Al4NAs2Sb (space group I-4) was studied in LDA, where its bulk modulus equals 87 GPa.
Au4PdIr3La8 (space group R-3m) was studied in r²SCAN, where its colour CIELAB (L*) equals 77, its colour CIELAB (a*) equals 15, its colour CIELAB (b*) equals 19 and its colour CIELAB (C*) equals 24.